First-principles data

We ran r2SCAN+rVV10 on AcPb$_2$NaS$_4$ (I4/mmm) and found that its minimum Ac–S interatomic distance is 2.98 angstrom, its minimum Na–S interatomic distance is 2.98 angstrom and its minimum Pb–S interatomic distance is 2.98 angstrom.